According to mTASK, monoclinic C4H10 (P21/c) (4 GPa) (remark: doubtful) has a harmonic mean of the directional hole effective masses of 1.944 m0.
According to DFT-r2SCAN, Ba5Nb2O10 (Cmc21) has a shortest Nb–O bond length of 1.88 angstrom and a shortest Ba–O bond length of 2.48 angstrom.
According to DFT-HSE06, Ca23SnGe4O32 (Amm2) has a formation energy of -2.68 eV per atom.
At the DFT-r2SCAN level, the (110) surface of V3Tc2 (I4/mmm) shows a workfunction of 4.67 eV.
At the r²SCAN+rVV10 level, Tl2AgBiCl6 (P21/c) shows an occupied Bi 6s band centre relative to the VBM of -9.75 eV, a bismuth 6p occupation number per atom of 1.8, a chlorine 3p occupation number per atom of 5.5 and an occupied Cl 3p band centre relative to the VBM of -2.76 eV.
According to DFT-r2SCAN, rhombohedral YPt8Ag3 (R3m) has a volume of 17.5 Å³ per atom.
At the AM05 level, monoclinic V2Re2C3 (C2/m) shows a calculated band gap E_g of 0.00 eV.
According to r²SCAN+U, monoclinic BaCu2(TeO3)2Cl2 (P21) has an EFG V_zz (Ba) of -11.1 ×10²¹ V/m², a (V_xx − V_yy)/V_zz at the Ba site of 0.79, an absolute value of eQV_zz/h at the barium nucleus of 63.1 MHz and a frequency of the uppermost Ba NQR line of 34.7 MHz.